## WPtAg (space group P4/nmm)
PET-OMat-S (machine-learned potential) results
cell volume: 98.05 Å³
number of formula units Z: 2
volume per atom: 16.34 Å³

## Al5PAsSb3 (space group R3m)
AM05 results
cell volume V (hexagonal axes): 787.2 Å³
number of formula units Z: 3

## LiCoTaSe4 (space group R3m)
DFT (PBEsol) results
unit cell volume (hexagonal axes): 378.6 Å³
number of formula units Z: 3
volume per atom: 18.03 Å³

## Zn2InBi2 (space group I4/mmm)
PET-OMAD-S (machine-learned potential) results
volume of the unit cell: 251.5 Å³
number of formula units Z: 2

## AlGeSb (space group P-3m1)
DFT (r2SCAN) results
volume of the conventional unit cell: 166.8 Å³
number of atoms in the cell: 6

## Cs2CuBeF6 (space group R-3m)
DFT (r2SCAN) results
unit cell volume (hexagonal axes): 1318 Å³
number of atoms in the cell: 60

## TiMo (space group Imma)
MACE-MPA-0 (machine-learned potential) results
volume of the unit cell: 127.8 Å³
number of formula units Z: 4

## Sc4AuHgC2 (space group P-6m2)
DFT (PBEsol) results
unit cell volume (Z = 1): 135.1 Å³

## iron monosulfide (space group P4/nmm)
PBE+D3(BJ) results
volume of the unit cell (Z = 2): 61.74 Å³

## In2P2O7 (space group P21/c)
r²SCAN+rVV10 results
unit-cell volume (44 atoms): 632.3 Å³

## SrAu2GeS2Se2 (space group C2)
SevenNet-0 (machine-learned potential) results
unit-cell volume: 422.8 Å³
number of formula units Z: 2

## Ga2WN4 (space group R-3)
r²SCAN+rVV10 results
conventional cell volume (hexagonal axes, 126 atoms): 1716 Å³
volume per atom: 13.62 Å³

## SnSi7 (space group R3)
DFT (LDA) results
cell volume (hexagonal axes): 453.2 Å³
number of formula units Z: 3

## Sc2AsO2 (space group I4/mmm)
DFT (r2SCAN) results
volume of the unit cell: 151.8 Å³
number of atoms in the cell: 10

## HfFeNi6 (space group P4/mmm)
CHGNet 0.3.0 (machine-learned potential) results
unit cell volume (Z = 1): 94.89 Å³

## diyttrium trisulfide (space group C2/c)
DFT (PBEsol) results
cell volume (Z = 4): 498.9 Å³